First-principles data

hexagonal Au₂InSn₂ [P6₃/mmc] was studied in r²SCAN, where its cell volume V equals 238.6 Å³ and its number of formula units Z equals 2.
Within vdW-DF-cx, trigonal Mg₄STe₃ [P3m1] is found to have a unit cell volume of 249.1 Å³ and a number of formula units Z of 1.
LiLaTa2O7 [I-4m2] was studied in HSE, where its conventional cell volume (22 atoms) equals 298.1 Å³.
Within PET-OMat-S+D3(BJ) (machine-learned potential), thortveitite-type scandium pyrosilicate is found to have a cell volume (Z = 2) of 255.7 Å³ and a volume per atom of 11.62 Å³.
B1 cadmium monoxide was studied in LDA, where its cell volume equals 101.7 Å³ and its number of atoms in the cell equals 8.
Hf4C2SiSn [P-6m2] was studied in PET-OMAD-S (machine-learned potential), where its volume of the unit cell equals 128.8 Å³ and its number of formula units Z equals 1.
trigonal SrGeMoO₆ [P312] was studied in GGA-PBE, where its cell volume equals 124.2 Å³ and its number of formula units Z equals 1.
Within PBEsol+D3(BJ), magnesium metagermanate ilmenite is found to have a cell volume V (hexagonal axes) of 294.8 Å³ and a number of formula units Z of 6.
Within GGA-PBE, wurtzite magnesium selenide [P6₃mc] is found to have a unit cell volume of 107.7 Å³, a number of formula units Z of 2 and a volume per atom of 26.91 Å³.
cubic ErAu₅ [F-43m] was studied in r²SCAN, where its cell volume (24 atoms) equals 469.1 Å³.
Within r²SCAN, tetragonal La₂Au₃Al₄Sb [P-4m2] is found to have a volume of the unit cell (Z = 1) of 215.4 Å³.
Ba2HgPSb [P21/m] was studied in r²SCAN, where its cell volume (Z = 2) equals 360.4 Å³ and its volume per atom equals 36.04 Å³.
Within MACE-MPA-0 (machine-learned potential), cubic AgTe₃ [Im-3m] is found to have a volume of the unit cell of 231.7 Å³ and a number of formula units Z of 2.
Within GGA-PBEsol, InSb [Cmcm] is found to have a cell volume of 648.8 Å³ and a number of formula units Z of 12.
Within r2SCAN+rVV10, orthorhombic ZrSe₅ [Cmcm] is found to have a unit cell volume of 631.9 Å³ and a number of formula units Z of 4.
Within PET-OMat-S (machine-learned potential), monoclinic Co₂PtNi₂ [C2/m] is found to have a cell volume V of 118.7 Å³ and a number of formula units Z of 2.
orthorhombic Mo₂PtCo [Pmm2] was studied in HSE, where its volume of the unit cell equals 55.12 Å³, its number of atoms in the cell equals 4 and its volume per atom equals 13.78 Å³.
Within HISS, monoclinic TiRu₂RhAl₂ [P2/m] is found to have a unit cell volume (Z = 1) of 80.10 Å³.
rhombohedral NaInSe₂ [R3m] was studied in GGA-PBEsol, where its cell volume (hexagonal axes, Z = 3) equals 290.0 Å³ and its volume per atom equals 24.16 Å³.
Within r²SCAN, cubic AuPbBi [F-43m] is found to have a unit cell volume of 343.9 Å³ and a number of formula units Z of 4.
monoclinic Ti₂Pd₃Au₄ [C2/m] was studied in r²SCAN, where its volume of the unit cell (Z = 2) equals 287.2 Å³.
tetragonal Lu₂Pd₂Pb [P4/mbm] was studied in r²SCAN, where its unit cell volume equals 212.8 Å³ and its number of atoms in the cell equals 10.
Within r²SCAN, triclinic ScInSnAl [P-1] is found to have a unit cell volume (4 atoms) of 85.31 Å³.
monoclinic InGa₂AlSe₆ [Cm] was studied in SevenNet-0 (machine-learned potential) (remark: doubtful: it relaxed to a cell whose proportions differ from the given one's by over 8%), where its unit-cell volume equals 551.2 Å³, its number of formula units Z equals 2 and its volume per atom equals 27.56 Å³.
Within rVV10, C3H7NO2 [P-1] is found to have a cell volume V (26 atoms) of 231.8 Å³ and a volume per atom of 8.915 Å³.
KCaZrTaO6 [F-43m] was studied in r²SCAN, where its volume of the conventional unit cell equals 535.2 Å³, its number of atoms in the cell equals 40 and its volume per atom equals 13.38 Å³.
CsScTe2 [I-42d] was studied in r²SCAN, where its volume of the unit cell equals 736.6 Å³ and its number of formula units Z equals 4.
monoclinic TaNb₃PN₃ [Cm] was studied in LDA, where its unit cell volume equals 187.5 Å³, its number of atoms in the cell equals 16 and its volume per atom equals 11.72 Å³.
Within r²SCAN, orthorhombic Mg₅HfAu₆ [Immm] is found to have a volume of the unit cell (24 atoms) of 431.5 Å³.
Within vdW-DF3-opt2, CuGePS [R3m] is found to have a unit cell volume (hexagonal axes, 12 atoms) of 226.0 Å³.
Within OFR2, cubic HfFeIrIn [F-43m] is found to have a volume of the conventional unit cell (Z = 4) of 251.0 Å³ and a volume per atom of 15.69 Å³.
Within PET-OMAD-S+D3(BJ) (machine-learned potential), C2MgN2Se2 [P21/c] is found to have a unit cell volume of 246.2 Å³ and a number of atoms in the cell of 14.